triclinic WV₄ in P1̄, triclinic was studied in HSE06, where its unit cell volume (5 atoms) equals 67.96 Å³.

Within HSE06, BeCO3 in P3121 is found to have a unit cell volume (Z = 3) of 131.1 Å³.

cubic NiPtAl₂ in Fm3̄m, cubic was studied in r²SCAN, where its unit cell volume equals 210.6 Å³, its number of formula units Z equals 4 and its volume per atom equals 13.16 Å³.

Within r2SCAN+rVV10, cubic Ba₆ZrS₈ in Fm3̄m, cubic is found to have a unit cell volume of 1962 Å³ and a number of atoms in the cell of 60.

Within r²SCAN, trigonal CsYCr₂O₈ in P3̄m1, trigonal is found to have a unit cell volume of 236.6 Å³, a number of formula units Z of 1 and a volume per atom of 19.72 Å³.

Within r²SCAN, tetragonal Cd₂ZnSSe₂ in I4̄m2, tetragonal is found to have a unit cell volume of 306.7 Å³ and a number of formula units Z of 2.

2H-VSe2 in P63/mmc was studied in rVV10, where its unit cell volume (Z = 2) equals 126.5 Å³ and its volume per atom equals 21.08 Å³.

tetragonal Sr₂RhAg in P4/mmm, tetragonal was studied in PBEsol, where its unit cell volume (Z = 1) equals 100.2 Å³.